Computed values

formula; symmetry; functional; remark; result
hexagonal Cd5Sr; P6/mmm; r2SCAN; -; total spin moment per formula unit 0.00 μB
tetragonal EuLuN2; P4/nmm; r2SCAN; -; net magnetic moment per f.u. 6.0 μ_B
rhombohedral BiCuTe2; R3m; PBEsol; -; net magnetic moment 0.00 μB/formula unit
Zr4Ni2N; Fd-3m; r2SCAN; -; magnetic moment per formula unit 0.00 μB
orthorhombic CuKS3U; Cmcm; BEEF-vdW; -; net magnetic moment 2.00 μB per formula unit
rhombohedral NiSiF6·6H2O; R-3; r²SCAN+U+rVV10; -; magnetic moment per formula unit 2.00 μB
monoclinic Fe4Pd3Pt2; C2/m; LDA; -; total magnetic moment per formula unit 13.29 μB
monoclinic EuOsSi2; P2_1/m; r2SCAN; -; total magnetic moment 0.00 μB per formula unit
hexagonal As3BaMn3; P6_3/m; r2SCAN; -; total magnetic moment per formula unit 0.00 μB
tetragonal Au4Cr; I4/m; LDA; other calculations of this phase find no net moment; net magnetisation 3.64 μB per formula unit
tetragonal F5K3Mg; P4/mmm; r2SCAN; -; magnetic moment 0.00 μB/formula unit
monoclinic F2O4SSn; P2_1/c; r2SCAN; -; total spin moment 0.00 μB/formula unit
triclinic In2SbTe5; P1; r²SCAN+rVV10; -; net magnetisation 0.00 μB per formula unit
trigonal K6Mn2Na8O9; P-3; PBE+U; another spin order may be lower; total magnetic moment 10.0 μB per formula unit
orthorhombic MnO4ScTi; Imma; r2SCAN; -; magnetic moment per formula unit 0.00 μB
BaCaPd2O5; Cmcm; r2SCAN; -; total spin moment 0.00 μB per formula unit